Calculated properties

PBEsol, for the best-conducting or the mean polarisation gives LiLa3Se4 (space group Pm-3m) (wavelength: 633, thickness: 10) (remark: above a zero of ε1 at 1.49 eV that is too damped to count) a lowest plasmon energy (best-conducting or mean polarization) of 12.61 eV. r²SCAN predicts that Mg5GaSn4 (space group P4/mmm) has a hyperbolic bandwidth of 0.12 eV and an avg. Im ε_inter for λ from 800 to 2500 nm of 28. SevenNet-l3i5 (machine-learned potential) predicts that Li5PS (space group P4/mmm) has a C44 of 45.66 GPa, a polycrystalline Poisson's ratio ν (Hill average) of 0.219, a longitudinal sound velocity v_l (polycrystalline) of 7.769 km s⁻¹, an aggregate shear-wave velocity V_S of 4.659 km s⁻¹ and a θ_D from elastic constants of 631.6 K. r²SCAN+rVV10 with HSE06 band edges predicts that tetragonal ZrO2(001) covered by cubic SrN2O6(100) has a VBO (SrN2O6 relative to ZrO2) of -0.46 eV and a CBO (SrN2O6 relative to ZrO2) of -0.37 eV. DD-RSH-CAM gives a Cd antisite on the S site in Mg5CdS6 (space group C2/m) (Wyckoff position 4i (0.24, 0, 0.76)) (remark: further charges may be stable) a (2−/−) charge transition level above the VBM of 3.60 eV and a (2−/−) charge transition level below the CBM of 0.09 eV. GGA-PBEsol gives Mg3S2Te (space group P-3m1) (remark: doubtful: the gap is so narrow that the bands may be crossed or inverted) a calculated band gap of 0.13 eV. HSE06+SOC predicts that hole-type charge carriers in CaThBr6 (space group Pmma) has a Seebeck coefficient α for a doping density of 1e+18/cm³ at 900 K of 662 μV/K, a Seebeck coefficient α for a doping density of 1e+19/cm³ at 900 K of 464 μV/K, a Seebeck coefficient α for a doping density of 1e+20/cm³ at 900 K of 269 μV/K and a Seebeck coefficient α for a doping density of 1e+21/cm³ at 900 K of 99 μV/K. r²SCAN predicts that NaCePu2S4 (space group P2/m) has an E_form of -2.11 eV/atom. r²SCAN+rVV10 predicts that La6InBi2Te3 (space group C2/m) has a lanthanum 5d density of states at the Fermi energy per eV per lanthanum atom of 0.48, a lanthanum 4f density of states at the Fermi energy per eV per lanthanum atom of 0.079, an indium 5s density of states at the Fermi energy per eV per indium atom of 0.002, an indium 5p density of states at the Fermi energy per eV per indium atom of 0.51, a bismuth 6s density of states at the Fermi energy per eV per bismuth atom of 0.001 and a bismuth 6p density of states at the Fermi energy per eV per bismuth atom of 0.074. r²SCAN+SOC gives a Mg atom occupying a Zn lattice site in Ba4AgZn (space group P4/mmm) (substitution level 1/4) a DOS within ~0.4 eV of E_F of 1.006 states/eV per atom. vdW-DF2 gives NiAg3 (space group P63/mmc) a DOS within ~0.2 eV of E_F of 0.579 states/eV per atom. r²SCAN gives YCdIO6 (space group P-31c) an atomic volume of 13.5 Å^3/atom. PET-OMat-S+D3(BJ) (machine-learned potential) gives Li3Nb2VCo3Al3 (space group Imm2) an E_form of -0.36 eV/atom. RPA+ on r²SCAN's orbitals predicts that Ca_i diffusion in corundum Al2O3 (charge state +2) (remark: this method missed its lab check) has a migration energy barrier for 3D percolation of 3.31 eV. r²SCAN predicts that Sc3Pt4Ga4 (space group Immm) has an absorption cross section per particle volume (C_abs/V) for a small sphere immersed in water, 400 to 700 nm of 17 μm²/μm³ and an absorption cross section per particle volume (C_abs/V) for a small sphere immersed in water, 700 to 1350 nm of 5.3 μm²/μm³. r²SCAN+SOC predicts that holes in SrCaGeS4 (space group P21/m) has a Seebeck coefficient α for a doping density of 1e+18/cm³ at 900 K of 695 μV/K, a Seebeck coefficient α for a doping density of 1e+19/cm³ at 900 K of 496 μV/K, a Seebeck coefficient α for a doping density of 1e+20/cm³ at 900 K of 300 μV/K and a Seebeck coefficient α for a doping density of 1e+21/cm³ at 900 K of 111 μV/K. r²SCAN+U gives TiVO4 (space group P21/c) a shear modulus G of 123 GPa, an elastic modulus of 318 GPa, a Poisson ratio (ν) of 0.29, a crystal density of 4.45 g/cm³, an inverse volume compressibility of 249 GPa and a universal elastic anisotropy index of 1.2. r²SCAN+rVV10 with HSE06 band edges gives an As atom occupying a S lattice site in CsDyS4 (space group P4/nbm) a number of unpaired spins in charge state 0 of 1 and a number of unpaired spins in charge state -1 of 0.00. r²SCAN gives ZnNi(CN)4 (space group P42/mcm) a number of electrons in occupied 3d states per Zn atom of 9.9, a Zn 3d-band center vs. VBM (occupied states) of -5.07 eV, a number of electrons in occupied 3d states per Ni atom of 8.6, a Ni 3d-band center vs. VBM (occupied states) of -1.29 eV, a number of electrons in occupied 2p states per C atom of 2.5 and a C 2p-band center vs. VBM (occupied states) of -3.67 eV. HLE17 predicts that Be3HgTe4 (space group P-43m) has a directional harmonic mean hole mass ⟨1/m_h*⟩⁻¹ of 0.306 m_0. r²SCAN+rVV10 with HSE06 band edges predicts that cubic Y2O3(110) contacted by hexagonal Hf2S(0001) (remark: this method failed a lab check: a barrier's change between two metals on one substrate) has a φ_Bn of 0.876 eV and a φ_Bp of 4.80 eV. r²SCAN predicts that MgMnCo2C (space group P4/mmm) has a mean Mg Bader volume of 5.5 Å^3, a mean Mn Bader volume of 13.9 Å^3, a mean Co Bader volume of 14.6 Å^3 and a mean C Bader volume of 9.7 Å^3. r²SCAN predicts that K3Mg2PdF9 (space group P-3m1) has an atomic volume of 13.6 Å^3/atom. r²SCAN predicts that the (11-1) La2W3O12 surface (space group C2/c) (half a plane of O termination above O, O, WO, half a plane of O and La) has an outward relaxation of surface O atoms relative to the slab center of 0.04 Å.